According to DFT-LDA, TiS in P-6m2 has a unit cell volume of 27.97 Å³ and a number of formula units Z of 1.